Simulation summary

Crystal	Space group	Case	Functional	Remark	Result
hexagonal GeIrLa	P6₃/mmc	-	r2SCAN	-	avg. Bader vol. (La) 21.5 Å^3; avg. Bader vol. (Ir) 26.8 Å^3; avg. Bader vol. (Ge) 19.3 Å^3
tetragonal EuIO	P4/nmm	-	r2SCAN+rVV10	-	magnetisation μ0M 0.95 T; DOS spin polarization at EF 97 %
tetragonal Al₃Ga₄La₂Zn	P4̄m2	-	r2SCAN	-	400–700 nm absorption cross section per volume of a sphere in water in the small-particle limit 11 μm²/μm³; 700–1350 nm absorption cross section per volume of a sphere in water in the small-particle limit 4.0 μm²/μm³
monoclinic O₈ScSe₂Tl	C2/m	-	r2SCAN	-	avg. Bader vol. (Tl) 31.1 Å^3; avg. Bader vol. (Sc) 8.4 Å^3; avg. Bader vol. (Se) 8.4 Å^3; avg. Bader vol. (O) 17.0 Å^3
monoclinic Al₄AmGd₃O₁₂	Pm	-	r2SCAN	-	calculated fundamental gap including spin–orbit effects 0.48 eV
tetragonal BCu₂GaSe₄(102) surface	I4̄	Se-terminated, with Cu₂GaBSe₂ beneath, from the bulk band edges	HSE06	-	VBM depth below vacuum 5.65 eV
tetragonal As₂CaCoFe	I4̄m2	-	r2SCAN	-	magnetic moment per atom 0.00 μB per atom
triclinic AsCdIn₃Te₄	P1	-	HSE06	-	V/N 34.5 A^3/atom
rhombohedral CrS₆Ti₃(112̄6) surface	R3̄	terminated by 3 S, with CrTi₃ beneath	r2SCAN	-	tensile surface stress τ averaged over in-plane directions 0.6 N/m
trigonal Pt₄S₇Se₃Zr	P3m1	-	r2SCAN+rVV10	-	calculated density 7.345 g cm⁻³; average distance from each atom to its closest neighbor 2.455 Å; a-axis lattice constant 3.620 Å; length of lattice vector c 26.56 Å; average nearest-neighbor distance at the 6-coordinate Zr site 2.609 Å
triclinic B₂BaMoO₆	P1̄	-	r2SCAN+U	-	electron effective mass me* at 3° from a 1.2 mₑ; electron effective mass m* along a direction tilted 28° from the reciprocal axis b* 13 mₑ; me* at 13° from the ab-plane normal 33 mₑ
LaTaIr2Al	I-4m2	-	r2SCAN	metallic, and in good metals electrons carry most of the heat	bulk-to-shear modulus ratio 8.05; longitudinal speed of sound 3.87 km s⁻¹; transverse sound velocity 1.26 km s⁻¹; average acoustic velocity 1.44 km s⁻¹; Debye temperature θD 158 K; amorphous limit of the lattice thermal conductivity 0.48 W m-1 K-1
orthorhombic Ag₃Cl₈Ir	C222	-	r2SCAN+rVV10	-	Ag 4d PDOS per atom integrated over occupied states 9.7; occupied Ag 4d band centre relative to EF -2.83 eV; Ir 5d PDOS per atom integrated over occupied states 7.3; occupied Ir 5d band centre relative to EF -2.86 eV; Cl 3p PDOS per atom integrated over occupied states 5.4; occupied Cl 3p band centre relative to EF -3.14 eV
orthorhombic NbO₈Se₂Y(010) surface	Cmce	terminated by a half layer of O, with O beneath	r2SCAN	-	surface energy 0.61 J/m2
Cu2GeSeS2	Imm2	-	r2SCAN	-	reflectivity for light of wavelength 450 nm 30 %; reflectivity for light of wavelength 550 nm 27 %; reflectivity for light of wavelength 633 nm 31 %; reflectivity for light of wavelength 650 nm 32 %
In3AsSe6	P-1	N on Se's site, site 2i at 0.29 0.34 0.86	r2SCAN+rVV10 with HSE06 band edges	further charges may be stable	acceptor ionization energy (0/−1) 0.28 eV; (0/−1) level's depth below the conduction band minimum 1.13 eV